First-principles data

hybrid DFT (HSE06) run on Ca2SnO2S2 in C2/m, No. 12 finished: computed direct band gap = 3.42 eV, computed energy gap including spin-orbit interaction = 3.41 eV, computed Eg^dir (with SOC) = 3.42 eV
r2SCAN+rVV10 run on PdPtTe3 in R-3m, No. 166 finished: (Vxx − Vyy)/Vzz at the Pd site = 0.00
DFT (r2SCAN) run on CaPd4Zn2In in R-3m, No. 166 (remark: elastically unstable) finished: elastic stiffness constant C11 = 153 GPa, elastic stiffness constant C12 = 103 GPa, elastic stiffness constant C13 = 88.5 GPa, elastic stiffness constant C33 = 136 GPa, elastic stiffness constant C44 = 8.6 GPa, elastic stiffness constant C14 = -15.9 GPa
r2SCAN+rVV10 run on amorphous Ge13Se65Te22 (remark: a learned potential made the glass) finished: density d = 4.58 g/cm^3